RbLiTeO₃·2H₂O (P1)
functional: r2SCAN
lattice vibrational entropy at 50 K: 38 J/(mol K)
lattice vibrational entropy at 100 K: 90 J/(mol K)
lattice vibrational entropy at 200 K: 174 J/(mol K)
lattice vibrational entropy at 298 K: 240 J/(mol K)
lattice vibrational entropy at 600 K: 385 J/(mol K)
lattice vibrational entropy at 1000 K: 510 J/(mol K)

RuCo₂Mn₃As₃ (Amm2)
functional: r2SCAN, harmonic
r2SCAN vibrational entropy at 298 K: 293.4 J/(mol K)
ω_max(Γ) (r2SCAN, no LO-TO splitting): 279 cm⁻¹
frequency of the most unstable phonon mode from r2SCAN (negative, or 0 if all modes are stable): 0 cm⁻¹
min ω_opt(Γ) (r2SCAN, < 0 if imaginary): 63 cm⁻¹
r²SCAN mean phonon frequency: 174 cm⁻¹
zero-point energy (r2SCAN): 32.4 meV/atom

CrCoNi2 (P4/mmm)
functional: PBEsol+DMFT
Sommerfeld coefficient γ: 55.84 mJ/(mol K²)

V₃Nb₃GeSi₂ (P-62m)
functional: PBEsol+DMFT
Sommerfeld coefficient γ: 45.558 mJ/(mol K²)